We ran MACE-MPA-0 (machine-learned potential) on Cs₂PdTe₂ (Pbam) and found that its cell volume V (Z = 2) is 396.4 Å³. When Cu₃Ni (Pm-3m) is calculated with SevenNet-l3i5 (machine-learned potential), the cell volume V (4 atoms) is 46.29 Å³. When Ag₂Fe₂ZrO₅ (C2/m) is calculated with r²SCAN+U, the unit-cell volume (Z = 16) is 2182 Å³. We ran r²SCAN on TlBiO₂ (Pm) and found that its conventional cell volume is 252.7 Å³, its number of atoms in the cell is 12 and its volume per atom is 21.06 Å³. We ran MACE-MPA-0 (machine-learned potential) on Cr₄AuGaC₂ (P-6m2) and found that its cell volume (8 atoms) is 92.58 Å³. When AgH₃N₃C₃O₃Cl (R3m) is calculated with MACE-MPA-0 (machine-learned potential), the unit-cell volume (hexagonal axes) is 579.4 Å³, the number of atoms in the cell is 42 and the volume per atom is 13.80 Å³. When VNi₄Si₅ (P3m1) is calculated with r²SCAN, the unit-cell volume is 130.0 Å³ and the number of atoms in the cell is 10. We ran DFT-LDA on WMo₃N₂ (C2/m) and found that its volume of the unit cell is 281.9 Å³ and its number of formula units Z is 4. We ran r²SCAN on Pb₂BrClF₂ (P4mm) and found that its volume of the conventional unit cell is 129.4 Å³, its number of atoms in the cell is 6 and its volume per atom is 21.56 Å³. When Pd₂Zn₃Al (C2/c) is calculated with r²SCAN, the unit cell volume (24 atoms) is 336.5 Å³. When MgCuIn (F-43m) is calculated with PET-OMat-S (machine-learned potential), the volume of the conventional unit cell is 246.3 Å³, the number of formula units Z is 4 and the volume per atom is 20.53 Å³. We ran HSE on Ba₂Nb₂O₇ (C2/m) and found that its unit cell volume is 450.1 Å³, its number of atoms in the cell is 22 and its volume per atom is 20.46 Å³. When Hf₂ZrSe₃Te₃ (P3m1) is calculated with DFT-LDA, the unit-cell volume is 231.1 Å³ and the number of formula units Z is 1. When InCrBr₃ (P2₁/c) is calculated with r²SCAN+rVV10, the unit-cell volume (Z = 4) is 562.4 Å³ and the volume per atom is 28.12 Å³. We ran r²SCAN+rVV10 on UO₂F (P2₁/m) and found that its unit cell volume is 114.0 Å³, its number of atoms in the cell is 8 and its volume per atom is 14.25 Å³. We ran GGA-PBEsol on KLaSnTiO₆ (F-43m) and found that its volume of the unit cell (Z = 4) is 500.2 Å³. When Na₂TiSe₂S (C2/c) is calculated with r²SCAN+rVV10, the volume of the unit cell (24 atoms) is 570.2 Å³. When La2ZnHfO6 (Fm-3m) is calculated with MACE-MPA-0+D3(BJ) (machine-learned potential), the volume of the conventional unit cell (Z = 4) is 523.4 Å³ and the volume per atom is 13.08 Å³. We ran GGA-PBEsol on HfAu₅ (Cmmm) and found that its volume of the conventional unit cell is 210.7 Å³ and its number of formula units Z is 2. We ran HSE on Ta₃Nb₂ (R-3m) and found that its conventional cell volume (hexagonal axes) is 269.9 Å³, its number of formula units Z is 3 and its volume per atom is 18.00 Å³. When Mg₂Cl₃Br (P3m1) is calculated with PET-OMat-S+D3(BJ) (machine-learned potential), the unit-cell volume (6 atoms) is 138.1 Å³. We ran optPBE-vdW on Hf₃Pt (Pm-3n) and found that its volume of the conventional unit cell (8 atoms) is 158.4 Å³. We ran GGA-PBE on GaAl₂Sb₃ (P3m1) and found that its volume of the unit cell is 181.0 Å³ and its number of formula units Z is 1. We ran MACE-MPA-0 (machine-learned potential) on WTiO₄ (Cmmm) (remark: doubtful: it relaxed to a cell whose proportions differ from the given one's by over 8%) and found that its unit-cell volume (Z = 2) is 138.7 Å³.